Calculated properties

Rb2KNpF8 (I-4m2) by r2SCAN → magnetisation 0.11 T